formula & space group & system & method & result \\
\hline
monoclinic ScMnCa$_2$O$_6$ & P2$_1$/c & - & r²SCAN+U & EFG V$_{zz}$ (Ca) -1.81 ×10²¹ V/m²; η$_Q$(Ca) 0.05; size of the Ca NMR quadrupolar coupling C$_Q$ 1.78 MHz; highest nuclear quadrupole resonance frequency of calcium 0.382 MHz; EFG V$_{zz}$ (Mn) -0.90 ×10²¹ V/m²; η$_Q$(Mn) 0.40 \\
La6BiO12 & R-3 & (21-34) surface, ending in 2 O over LaO & r²SCAN & surface formation energy 0.87 J m⁻² \\